We ran r2SCAN + SOC on hole carriers in Ba₂Sr₂P₂O (I4/mmm) (remark: The undoped crystal's own electrons and holes change the coefficient by 10 μV/K or more up to 10¹⁸ per cm³ at 900 K, and the second set's often at heavier doping and lower temperature too. Those values hang on the gap, and on giving electrons and holes the same relaxation time. r2SCAN usually makes a gap too narrow. HSE06 gives these bands a gap of 1.19 eV) and found that its highest power factor over relaxation time (600 K) is 23 ×10¹⁰ W/(m K² s) and its highest power factor over relaxation time (900 K) is 41 ×10¹⁰ W/(m K² s). We ran r2SCAN + SOC on holes in InGaS3 (Cmc21) and found that its highest power factor over relaxation time (300 K) is 24 ×10¹⁰ W/(m K² s), its highest power factor over relaxation time (600 K) is 48 ×10¹⁰ W/(m K² s) and its highest power factor over relaxation time (900 K) is 64 ×10¹⁰ W/(m K² s). We ran r2SCAN + SOC on electrons in CsAu2F7 (C2/c) and found that its highest power factor over relaxation time (300 K) is 13 ×10¹⁰ W/(m K² s), its highest power factor over relaxation time (600 K) is 12 ×10¹⁰ W/(m K² s) and its highest power factor over relaxation time (900 K) is 10 ×10¹⁰ W/(m K² s). We ran HSE06 + SOC on CB electrons in KBBF (R-3c) and found that its highest power factor over relaxation time (with a coefficient of at least 100 microvolt per K, 600 K) is 9.6 ×10¹⁰ W/(m K² s). We ran r2SCAN + SOC on electrons in Ag2BeGeSe4 (I-4) and found that its highest power factor over relaxation time (300 K) is 4.4 ×10¹⁰ W/(m K² s), its highest power factor over relaxation time (600 K) is 13 ×10¹⁰ W/(m K² s) and its highest power factor over relaxation time (900 K) is 23 ×10¹⁰ W/(m K² s). We ran r2SCAN + SOC on hole carriers in BiInSe₃ (Cmc2₁) (remark: The undoped crystal's own electrons and holes change the coefficient by 10 μV/K or more up to 10¹⁸ per cm³ at 900 K, and the second set's often at heavier doping and lower temperature too. Those values hang on the gap, and on giving electrons and holes the same relaxation time. r2SCAN usually makes a gap too narrow. HSE06 gives these bands a gap of 1.15 eV) and found that its highest power factor over relaxation time (300 K) is 16 ×10¹⁰ W/(m K² s), its highest power factor over relaxation time (600 K) is 33 ×10¹⁰ W/(m K² s) and its highest power factor over relaxation time (900 K) is 43 ×10¹⁰ W/(m K² s). When hole carriers in CaNb₂O₄ (Pbcm) is calculated with HSE06 + SOC, the highest power factor over relaxation time (300 K) is 3.4 ×10¹⁰ W/(m K² s), the highest power factor over relaxation time (600 K) is 9.2 ×10¹⁰ W/(m K² s) and the highest power factor over relaxation time (900 K) is 17 ×10¹⁰ W/(m K² s). When hole carriers in IrSbP (P2₁/c) is calculated with HSE06 + SOC, the highest power factor over relaxation time (300 K) is 16 ×10¹⁰ W/(m K² s), the highest power factor over relaxation time (600 K) is 43 ×10¹⁰ W/(m K² s) and the highest power factor over relaxation time (900 K) is 68 ×10¹⁰ W/(m K² s). We ran r2SCAN + SOC on electrons in Ba3Bi2O6 (I4/mmm) (remark: The undoped crystal's own electrons and holes change the coefficient by 10 μV/K or more up to 10¹⁸ per cm³ at 600 K and up to 10¹⁹ at 900 K, and the second set's often at heavier doping and lower temperature too. Those values, of which some even have their sign reversed, hang on the gap, and on giving electrons and holes the same relaxation time. r2SCAN usually makes a gap too narrow. HSE06 gives these bands a gap of 1.00 eV) and found that its highest power factor over relaxation time (300 K) is 19 ×10¹⁰ W/(m K² s), its highest power factor over relaxation time (600 K) is 29 ×10¹⁰ W/(m K² s) and its highest power factor over relaxation time (900 K) is 35 ×10¹⁰ W/(m K² s). We ran r2SCAN + SOC on CB electrons in ZrRhSb (F-43m) (remark: The undoped crystal's own electrons and holes change the coefficient by 10 μV/K or more up to 10¹⁸ per cm³ at 900 K, and the second set's often at heavier doping and lower temperature too. Those values hang on the gap, and on giving electrons and holes the same relaxation time. HSE06 gives these bands a gap of 1.49 eV) and found that its highest power factor over relaxation time (300 K) is 19 ×10¹⁰ W/(m K² s), its highest power factor over relaxation time (600 K) is 57 ×10¹⁰ W/(m K² s) and its highest power factor over relaxation time (900 K) is 95 ×10¹⁰ W/(m K² s). When electrons in Ba2HfSe4 (I4/mmm) is calculated with HSE06 + SOC, the highest power factor over relaxation time (300 K) is 7.0 ×10¹⁰ W/(m K² s), the highest power factor over relaxation time (600 K) is 13 ×10¹⁰ W/(m K² s) and the highest power factor over relaxation time (900 K) is 19 ×10¹⁰ W/(m K² s). When hole carriers in Ca₂MgTeO₆ (P2₁/c) is calculated with HSE06 + SOC, the highest power factor over relaxation time (300 K) is 14 ×10¹⁰ W/(m K² s), the highest power factor over relaxation time (600 K) is 17 ×10¹⁰ W/(m K² s) and the highest power factor over relaxation time (900 K) is 18 ×10¹⁰ W/(m K² s). When hole carriers in ordered Cd₀.₅Zn₀.₅S (Pmc2₁) is calculated with r2SCAN + SOC, the highest power factor over relaxation time (with a coefficient of at least 100 microvolt per K, 300 K) is 8.7 ×10¹⁰ W/(m K² s). When CB electrons in orthorhombic yttrium tungstate (Pbcn) is calculated with HSE06 hybrid DFT, the highest power factor over relaxation time (300 K) is 7.6 ×10¹⁰ W/(m K² s) and the highest power factor over relaxation time (900 K) is 9.9 ×10¹⁰ W/(m K² s). When CB electrons in α-sodium thiophosphate is calculated with HSE06 + SOC, the highest power factor over relaxation time (300 K) is 3.2 ×10¹⁰ W/(m K² s), the highest power factor over relaxation time (600 K) is 8.5 ×10¹⁰ W/(m K² s) and the highest power factor over relaxation time (900 K) is 15 ×10¹⁰ W/(m K² s). We ran HSE06 + SOC on CB electrons in Ba₂Zn₃As₂O₂ (I4/mmm) and found that its highest power factor over relaxation time (300 K) is 4.4 ×10¹⁰ W/(m K² s), its highest power factor over relaxation time (600 K) is 12 ×10¹⁰ W/(m K² s) and its highest power factor over relaxation time (900 K) is 20 ×10¹⁰ W/(m K² s). We ran r2SCAN + SOC on electrons in RhAsS (Pca21) (remark: The undoped crystal's own electrons and holes change the coefficient by 10 μV/K or more up to 10¹⁸ per cm³ at 900 K, and the second set's often at heavier doping and lower temperature too. Those values hang on the gap, and on giving electrons and holes the same relaxation time. r2SCAN usually makes a gap too narrow. HSE06 gives these bands a gap of 1.83 eV) and found that its highest power factor over relaxation time (300 K) is 24 ×10¹⁰ W/(m K² s), its highest power factor over relaxation time (600 K) is 64 ×10¹⁰ W/(m K² s) and its highest power factor over relaxation time (900 K) is 96 ×10¹⁰ W/(m K² s). We ran HSE06 + SOC on CB electrons in Zn₂Ge₃O₈ (P4₃32) and found that its highest power factor over relaxation time (300 K) is 2.3 ×10¹⁰ W/(m K² s), its highest power factor over relaxation time (600 K) is 6.3 ×10¹⁰ W/(m K² s) and its highest power factor over relaxation time (900 K) is 11 ×10¹⁰ W/(m K² s). When hole carriers in LaOS (Cmce) is calculated with r2SCAN + SOC, the highest power factor over relaxation time (300 K) is 8.9 ×10¹⁰ W/(m K² s), the highest power factor over relaxation time (600 K) is 18 ×10¹⁰ W/(m K² s) and the highest power factor over relaxation time (900 K) is 25 ×10¹⁰ W/(m K² s). We ran r2SCAN + SOC on hole carriers in Ba₃Sc₂F₁₂ (P4/mbm) (remark: The holes are so heavy that they may hop rather than move in bands, which the calculation assumes) and found that its highest power factor over relaxation time (300 K) is 5.7 ×10¹⁰ W/(m K² s), its highest power factor over relaxation time (600 K) is 8.0 ×10¹⁰ W/(m K² s) and its highest power factor over relaxation time (900 K) is 8.8 ×10¹⁰ W/(m K² s). When holes in InS (I4/mmm) is calculated with HSE06 + SOC, the highest power factor over relaxation time (300 K) is 9.1 ×10¹⁰ W/(m K² s), the highest power factor over relaxation time (600 K) is 28 ×10¹⁰ W/(m K² s) and the highest power factor over relaxation time (900 K) is 58 ×10¹⁰ W/(m K² s). When hole carriers in ordered Hg₀.₅Zn₀.₅Te (Cm) is calculated with r2SCAN + SOC (remark: The undoped crystal's own electrons and holes change the coefficient by 10 μV/K or more up to 10¹⁸ per cm³ at 600 K and up to 10¹⁹ at 900 K, and the second set's often at heavier doping and lower temperature too. Those values, of which some even have their sign reversed, hang on the gap, and on giving electrons and holes the same relaxation time. r2SCAN usually makes a gap too narrow. HSE06 gives these bands a gap of 0.72 eV), the highest power factor over relaxation time (300 K) is 4.7 ×10¹⁰ W/(m K² s), the highest power factor over relaxation time (600 K) is 15 ×10¹⁰ W/(m K² s) and the highest power factor over relaxation time (900 K) is 27 ×10¹⁰ W/(m K² s). We ran r2SCAN + SOC on CB electrons in CdSnSbP (I2₁2₁2₁) (remark: The undoped crystal's own electrons and holes change the coefficient by 10 μV/K or more up to 10¹⁸ per cm³ at 600 K and up to 10¹⁹ at 900 K, and the second set's often at heavier doping and lower temperature too. Those values hang on the gap, and on giving electrons and holes the same relaxation time. r2SCAN usually makes a gap too narrow. HSE06 gives these bands a gap of 0.28 eV) and found that its highest power factor over relaxation time (300 K) is 3.0 ×10¹⁰ W/(m K² s), its highest power factor over relaxation time (600 K) is 11 ×10¹⁰ W/(m K² s) and its highest power factor over relaxation time (900 K) is 22 ×10¹⁰ W/(m K² s). When CB electrons in Al₂Se₅ (C2/m) is calculated with r2SCAN + SOC, the highest power factor over relaxation time (300 K) is 12 ×10¹⁰ W/(m K² s), the highest power factor over relaxation time (600 K) is 26 ×10¹⁰ W/(m K² s) and the highest power factor over relaxation time (900 K) is 33 ×10¹⁰ W/(m K² s).